Calculated properties

At the DFT-PBEsol level, Y2SiTe (space group P4/mmm) shows a unit-cell volume of 104.3 Å³ and a number of formula units Z of 1.